DFT results

formula; symmetry; system; method; remark; result
melt-quenched amorphous Al0.76Zr0.19Ti0.05O1.62; -; -; r²SCAN+rVV10; a learned potential made the glass; "harmonic cV at 500 K 0.836 J g⁻¹ K⁻¹; harmonic cV at 600 K 0.877 J g⁻¹ K⁻¹"
Cu3BeO4; P4_2/mmc, #131; -; PBE0; -; "max. atomic moment 0.70 μ_B; net magnetization 0.00 T; energy of the lowest non-ferromagnetic order relative to the ferromagnetic state -10 meV per magnetic atom"
Ag2GeTe2Se; Cmc21; -; HSE06; -; theoretical minimum direct energy gap 0.69 eV
Sb2S3; C2/m; Al on Sb's site, site 4i at 0.13 0 0.49, in the growth that favours it most; r²SCAN+rVV10 with HSE06 band edges; further charges may be stable; formation energy for EF in the middle of the band gap 0.75 eV
NiC4O4·4H2O; C2/c; -; HSE06; -; theoretical minimum direct energy gap 3.48 eV
magnesium thioaluminate; R-3m, #166; Li-for-Mg substitution; r²SCAN+rVV10 with HSE06 band edges; -; "acceptor ionization energy (0/1−) 0.77 eV; trap depth Ec − Et (0/1−) 2.21 eV"
LaPdScSe3; P2_1/m, #11; holes in the valence band; r²SCAN + SOC; The undoped crystal's own electrons and holes change the coefficient by 10 μV/K or more up to 10²⁰ per cm³ at 300 K, up to 10²⁰ at 600 K and up to 10²⁰ at 900 K, and the second set's often at heavier doping and lower temperature too. Those values, of which some even have their sign reversed, hang on the overlap, and on giving electrons and holes the same relaxation time. r2SCAN can close a real gap. HSE06 gives these bands a gap of 0.21 eV; "Seebeck coefficient α for a doping density of 1e+18/cm³ at 900 K -49 uV/K; Seebeck coefficient α for a doping density of 1e+19/cm³ at 900 K -45 uV/K; Seebeck coefficient α for a doping density of 1e+21/cm³ at 900 K 55 uV/K"
Au4Cu5Zn; C2/m, #12; -; PET-OMat-S (machine-learned potential); -; V/N 14.6 Å3/atom